First-principles data

[r²SCAN] La2Au3Al6 (space group No. 189): mean Bader charge (La) = 1.60 e, mean Bader charge (Au) = -3.02 e, mean Bader charge (Al) = 0.98 e
[r²SCAN] FeCo5Zn2B2 (space group No. 127): mean Bader charge (Fe) = 0.24 e, mean Bader charge (Co) = -0.09 e, mean Bader charge (Zn) = 0.49 e, mean Bader charge (B) = -0.38 e
[r²SCAN] AgAu2 (space group No. 141): mean Bader charge (Ag) = 0.26 e, mean Bader charge (Au) = -0.13 e
[r²SCAN] CoRh2Se2 (space group Ibam): mean Bader charge (Co) = 0.33 e, mean Bader charge (Rh) = 0.09 e, mean Bader charge (Se) = -0.25 e
[r2SCAN+U] Na4LiCe3O8 (space group No. 166): mean Bader charge (Na) = 0.87 e, mean Bader charge (Li) = 0.92 e, mean Bader charge (Ce) = 2.21 e, mean Bader charge (O) = -1.38 e
[r2SCAN+U+rVV10] C5H11MnNO6 (space group No. 9): mean Bader charge (N) = -1.15 e, mean Bader charge (H) = 0.15 e, mean Bader charge (Mn) = 1.61 e, mean Bader charge (C) = 1.13 e, mean Bader charge (O) = -1.30 e
[r²SCAN] LaAg2Zn3 (space group No. 63): mean Bader charge (La) = 1.49 e, mean Bader charge (Ag) = -0.56 e, mean Bader charge (Zn) = -0.12 e
[r²SCAN] Y3CuAl3Sn2 (space group No. 189): mean Bader charge (Y) = 1.55 e, mean Bader charge (Cu) = -1.58 e, mean Bader charge (Al) = 0.25 e, mean Bader charge (Sn) = -1.91 e
[r2SCAN+U] Mn6SbO12 (space group No. 148): mean Bader charge (Mn) = 1.87 e, mean Bader charge (Sb) = 3.07 e, mean Bader charge (O) = -1.19 e
[r²SCAN] CaInGa6 (space group Pmm2): mean Bader charge (Ca) = 1.37 e, mean Bader charge (In) = 0.09 e, mean Bader charge (Ga) = -0.24 e
[r²SCAN] CaLa2B10O19 (space group No. 5): mean Bader charge (Ca) = 1.66 e, mean Bader charge (La) = 2.29 e, mean Bader charge (B) = 2.43 e, mean Bader charge (O) = -1.61 e
[r²SCAN] Ba3Cu2Al9 (space group No. 71): mean Bader charge (Ba) = 1.09 e, mean Bader charge (Cu) = -1.59 e, mean Bader charge (Al) = -0.01 e